DFT results

formula  method  elastic stiffness constant C11 [GPa]  elastic stiffness constant C12 [GPa]  elastic stiffness constant C44 [GPa]
L21 GaNi2Ta  r²SCAN  238  203  102